First-principles data

Bi1 O5 Rb1 Sr2 [Immm] | DFT-r2SCAN | me* along c: 0.51 m_e | electron effective mass along [100]: 0.52 m_e | electron m* (∥ b): 1.1 m_e
Br2 Cl4 Np1 Rb2 [I4/mmm] | r2SCAN+rVV10 | conduction-band effective mass parallel to the ab plane: 15 m_e